formula, symmetry, method, result
Sc2GaAlO6, No. 8, MACE-MPA-0 (machine-learned potential), volume of the unit cell 237.1 Å³; number of formula units Z 2
Zn3Cu, No. 47, r²SCAN+SOC, volume of the unit cell 52.85 Å³; number of atoms in the cell 4
Ba2NdAg2, P4/mbm, GGA-PBEsol, volume of the unit cell 329.9 Å³; number of formula units Z 2; volume per atom 32.99 Å³
Hf2TiGeO8, No. 82, r²SCAN, volume of the unit cell (Z = 2) 251.3 Å³; volume per atom 10.47 Å³